Q: What does rVV10 give for Ca2In2S5 [P-3m1]?
A: The unit cell volume (9 atoms) is 230.6 Å³.

Task: estimate the r²SCAN result for tetragonal In3MoHf4 [P4/mmm].
Answer: volume of the conventional unit cell (8 atoms) 167.0 Å³

Q: What does r2SCAN+rVV10 give for Ba2As [Cmc21]?
A: The unit cell volume is 492.7 Å³, the number of formula units Z is 4 and the volume per atom is 41.06 Å³.

Q: What does LDA give for orthorhombic tin selenide [Pnma]?
A: The unit-cell volume is 205.2 Å³ and the number of atoms in the cell is 8.

Task: estimate the PET-OMAD-S (machine-learned potential) result for tetragonal AlAu8 [I4/mmm].
Answer: unit cell volume (18 atoms) 300.8 Å³

Q: What does HSEsol give for α-Al2S3 [P61]?
A: The unit cell volume (Z = 6) is 637.5 Å³.

Q: What does GGA-PBEsol give for orthorhombic MgCuIr2 [Cmm2] (remark: doubtful: it relaxed to a cell whose proportions differ from the given one's by over 8%)?
A: The unit-cell volume (8 atoms) is 113.6 Å³.

Task: estimate the rev-vdW-DF2 result for tetragonal Zr3CsTe2 [P4/mmm].
Answer: conventional cell volume (Z = 1) 166.5 Å³